DFT-r2SCAN run on CuCl2 (C2/c) finished: cell volume (12 atoms) = 271.1 Å³
PET-OMat-S (machine-learned potential) run on AuAg3 (Cmmm, #65) finished: conventional cell volume = 142.6 Å³, number of atoms in the cell = 8
DFT-r2SCAN run on Mg5S2Te3 (I-4m2, #119) finished: conventional cell volume = 575.6 Å³, number of atoms in the cell = 20, volume per atom = 28.78 Å³
r²SCAN+SOC run on SrCuAs (P-6m2, #187) finished: cell volume (Z = 1) = 67.32 Å³
PET-MAD-S 1.6 (machine-learned potential) run on InGaAs2 (Cm, #8) finished: conventional cell volume = 410.3 Å³, number of atoms in the cell = 16
r²SCAN+rVV10 run on KTlTe2 (I-4, #82) finished: conventional cell volume (Z = 8) = 1095 Å³
optB86b-vdW run on Pd2Hg (P-3m1, #164) finished: cell volume (Z = 1) = 50.25 Å³
DFT-r2SCAN run on Cu2BeO2 (I41/acd) finished: unit cell volume (40 atoms) = 485.6 Å³, volume per atom = 12.14 Å³